formula  space group  case  method  remark  result
Y12Ni6In  Im-3  -  DFT-r2SCAN  -  Vzz at the Y nucleus -3.19 ×10²¹ V/m²; asymmetry parameter η of the Y EFG tensor 0.70; Vzz at the Ni nucleus -5.91 ×10²¹ V/m²; asymmetry parameter η of the Ni EFG tensor 0.85; unsigned quadrupole coupling constant (QCC) of Ni 23.2 MHz; highest Ni NQR frequency 12.9 MHz
CrMnGd2O6  P2_1/c  155Gd Mössbauer spectrum  DFT-r2SCAN  -  Gd Mössbauer isomer shift with respect to a source in SmPd3 0.55 mm/s; eQV_zz(Gd) -6.29 mm/s; Vzz at the Gd nucleus -14.3 ×10²¹ V/m²; asymmetry parameter η of the Gd EFG tensor 0.38
InGeTe3  P-31m  -  HSE12  -  electron effective mass 0.38 m₀
Mn7CaO12  Im-3  -  r2SCAN+U  -  elastic constant C11 291 GPa; elastic constant C12 152 GPa; elastic constant C44 87.3 GPa
LaNi3Cu2  Cmmm  -  DFT-r2SCAN  -  3d-projected electron count per Cu site in the occupied bands 9.7; centroid of the occupied Cu 3d PDOS (EF = 0) -3.10 eV
Au3Ca2Sr  P4/mmm  -  DFT-r2SCAN  -  electronic density of states N(EF) with SO coupling 0.64 per eV per atom
GaAs  -  B_Ga–V_As  DFT-r2SCAN  B_Ga–v_As can rearrange into a lower defect; v_As can rearrange into a lower defect  complex binding energy for B_Ga^{×} + V_As^{•••} → (B_Ga–V_As)^{•••} (positive if bound) 0.25 eV; complex binding energy for B_Ga^{×} + V_As^{•} → (B_Ga–V_As)^{•} (positive if bound) 0.17 eV
TmAuSn  F-43m  holes  DFT-HSE06  -  absolute Seebeck coefficient S(T = 900 K) at doping level N = 1e+18 cm⁻³ 6 μV K⁻¹; absolute Seebeck coefficient S(T = 900 K) at doping level N = 1e+19 cm⁻³ 31 μV K⁻¹; absolute Seebeck coefficient S(T = 900 K) at doping level N = 1e+20 cm⁻³ 161 μV K⁻¹; absolute Seebeck coefficient S(T = 900 K) at doping level N = 1e+21 cm⁻³ 78 μV K⁻¹
ZnAg2Sc3  P4/mmm  -  DFT-r2SCAN  -  unscreened free-carrier plasma energy ħω_p 4.54 eV; energy of the lowest plasmon mode 11.85 eV; −ε′/ε″ (633 nm) 0.24; opaque-surface solar absorptance α_sol 44 %; visible transmittance T_vis at a film thickness of 10 nm 44 %; energy width ΔE of the hyperbolic window 0.00 eV
FeAsP  Pmn2_1  at 600 K  DFT-r2SCAN  -  phonon frequency below which 50% of the heat is carried for a grain size of 100 nm 156 cm^-1; phonon frequency below which 90% of the heat is carried for a grain size of 100 nm 295 cm^-1
GaIn2Sr  P4/nmm  -  DFT-r2SCAN  -  Drude plasma energy ħΩ_p 4.46 eV; rms band velocity at the Fermi level 7.52 ×10⁵ m/s; ρλ 20.3 ×10⁻¹⁶ Ω m²; smallest intraband plasma frequency 2.69 eV; maximum Drude plasma frequency 5.12 eV; best-axis ρλ 15.9 ×10⁻¹⁶ Ω m²
MgTiPd2Bi2  I-42d  -  DFT-r2SCAN  -  3d-projected electron count per Ti site in the occupied bands 2.7; titanium 3d band centre (filled states only, valence band top at zero) -1.92 eV; 4d-projected electron count per Pd site in the occupied bands 9.3; palladium 4d band centre (filled states only, valence band top at zero) -3.95 eV; 6s-projected electron count per Bi site in the occupied bands 1.7; bismuth 6s band centre (filled states only, valence band top at zero) -11.60 eV
Ru3Ni3Ta2  P-6m2  -  DFT-r2SCAN  -  shear modulus of elasticity 102 GPa; Young modulus 270 GPa
Na2HgBr4  Cmmm  -  DFT (LDA)  -  volume 27.3 Å^3/atom
SrF2 (111) [Fm-3m]/Ir (111) [Fm-3m] junction  -  -  r2SCAN+rVV10  an idealized interface; this method failed its lab check  relaxed-ion inverse interface capacitance -0.6 m²/F; relaxed-ion interfacial contribution to the equivalent oxide thickness -0.2 angstrom
DyNd2Rb3Se6  C2/m  -  r2SCAN+rVV10  -  volume 31.5 Å^3/atom